Simulation summary

Co2AsO6 in P-31m
functional: r2SCAN-L
calculated bandgap energy: 0.00 eV

NpAc2K3Se6 in C2/m
functional: r2SCAN+rVV10
energy above the ground-state hull: 6 meV per atom
E_coh per atom: 4.62 eV/atom
D_calc: 5.41 g/cm^3
formation enthalpy with spin-orbit coupling: -1.959 eV/atom

Ni6NbSc in Pmm2
functional: r2SCAN
remark: metallic, and in good metals electrons carry most of the heat
B/G: 2.52
compressional wave velocity: 5.92 km s⁻¹
transverse acoustic velocity: 3.02 km s⁻¹
average sound velocity: 3.38 km s⁻¹
Debye temperature θ_D: 436 K
minimum lattice thermal conductivity κ_min: 1.3 W/m·K

Co2YGe2 in I4/mmm
functional: r2SCAN
remark: without LO-TO splitting
highest Γ-point phonon frequency: 305 cm⁻¹